Simulation summary

Calculations on Al1 Hf3 [Cmcm] with r2SCAN yield a magnetic moment per formula unit of 0.00 μB. Calculations on Fe1 Mn1 Pd1 Pt1 [Imm2] with MS-PBEl yield a magnetic moment per formula unit of 0.00 μB. With r2SCAN, we obtain for B4 Bi1 Lu2 O12 Sc1 [P1] a magnetic moment per formula unit of 0.00 μB. With r2SCAN+rVV10, we obtain for Ge2 N7 Ti4 [P3̄m1] a magnetic moment per formula unit of 0.00 μB. Calculations on Ca2SeBr2 [P-3m1] with r2SCAN+rVV10 yield a magnetic moment per formula unit of 0.00 μB. With r2SCAN, we obtain for La2 Rh3 Si5 [Ibam] a magnetic moment per formula unit of 0.00 μB. With PBE+U, we obtain for Cs1 O9 V1 W2 [Cccm] a magnetic moment per formula unit of 0.00 μB. With HSE06, we obtain for Cr7 Ge2 Mn1 Si2 W4 [Fmm2] (remark: another spin order may be lower) a magnetic moment per formula unit of 12.30 μB. With r2SCAN+rVV10, we obtain for Ba1 N1 Ni1 [P4₂/mmc] a magnetic moment per formula unit of 0.00 μB. Calculations on Ba3Zn2As4 [C2/m] with r2SCAN yield a magnetic moment per formula unit of 0.00 μB. Calculations on Ag2 Ba1 Sb1 Se4 [I222] with r2SCAN+rVV10 yield a magnetic moment per formula unit of 0.00 μB. Calculations on Ge3 Pt3 Si2 Y2 [C2] with r2SCAN yield a magnetic moment per formula unit of 0.00 μB.